DFT results

SrAuAl₃ in I4mm | r2SCAN meta-GGA | net magnetic moment 0.00 μB/formula unit
Th₄Ge₃N₂ in C2/m | r2SCAN meta-GGA | net magnetic moment 0.00 μB/formula unit
Ag₇Ni₃ in C2/m | DFT (PBEsol) (remark: another spin order may be lower) | net magnetic moment 1.1 μB/formula unit
PtSnS in Pca2₁ | DFT (PBE) | net magnetic moment 0.00 μB/formula unit
Mg₂ZrTiO₆ in R3 | r²SCANh | net magnetic moment 0.00 μB/formula unit
TaMo4ReS12 in P-6 | r²SCAN+rVV10 | net magnetic moment 0.00 μB/formula unit
Sb2TaOsO8 in I-4 | r2SCAN meta-GGA (remark: another spin order may be lower) | net magnetic moment 0.94 μB/formula unit
MgZn₅N₄ in C2 | HSE06 hybrid DFT | net magnetic moment 0.00 μB/formula unit
CsPdSi in P4/nmm | r²SCAN+rVV10 | net magnetic moment 0.00 μB/formula unit
Hf3Zn4Ge2 in P-62m | r2SCAN meta-GGA | net magnetic moment 0.00 μB/formula unit
NaNi2CoO4 in P21/m | r²SCAN+U+rVV10 | net magnetic moment 0.00 μB/formula unit
CrAgSe₄ in P2/m | r2SCAN meta-GGA | net magnetic moment 0.00 μB/formula unit
Nb₂Rh₉Te₂ in I4mm | r2SCAN meta-GGA | net magnetic moment 0.00 μB/formula unit
VMo₃Se₇Te in P3m1 | r²SCAN+D3(BJ) (remark: another spin order may be lower) | net magnetic moment 0.97 μB/formula unit
CsErSe₄ in P4/nbm | HSEsol (remark: not the ground state) | net magnetic moment 3.0 μB/formula unit
TaCo5 in Cmmm | r²SCAN+SOC | net magnetic moment 6.42 μB/formula unit
Na4Bi3MnSe8 in R-3m | r²SCAN+rVV10 | net magnetic moment 4.0 μB/formula unit
Mg2Mn2S3Te in R3m | DFT (PBEsol) (remark: another spin order may be lower) | net magnetic moment 10.0 μB/formula unit
Y₆MnSn₂ in P6̄2m | optB88-vdW | net magnetic moment 0.03 μB/formula unit
NbCuAl in Amm2 | r2SCAN meta-GGA | net magnetic moment 0.00 μB/formula unit
GeSi₂As₃ in Cmc2₁ | r²SCAN+rVV10 | net magnetic moment 0.00 μB/formula unit
La₃GaTe₂ in Fddd | HSE06 hybrid DFT | net magnetic moment 0.00 μB/formula unit
CaCdIn₆ in Fm3̄m | r2SCAN meta-GGA | net magnetic moment 0.00 μB/formula unit
zinc tetracyanoplatinate in I4̄m2 | r2SCAN meta-GGA | net magnetic moment 0.00 μB/formula unit
Fe₈Co₇Ni in P4/mmm | WC | net magnetic moment 35.71 μB/formula unit
LiCuNiMn₃O₈ in P2₁3 | r²SCAN+U | net magnetic moment 7.0 μB/formula unit
CsAu3TiS4 in P-43m | r²SCAN+rVV10 | net magnetic moment 0.00 μB/formula unit
gadolinium trifluoride in Pnma | r2SCAN meta-GGA | net magnetic moment 7.0 μB/formula unit
YbYSc₂O₆ in P2₁/m | r2SCAN meta-GGA | net magnetic moment 1.0 μB/formula unit
Sr₂SnSe₄ in Ama2 | r2SCAN meta-GGA | net magnetic moment 0.00 μB/formula unit
Ti2RhH2 in I4/mmm | rev-vdW-DF2 | net magnetic moment 0.00 μB/formula unit
strontium scandate in Cmcm | r2SCAN meta-GGA | net magnetic moment 0.00 μB/formula unit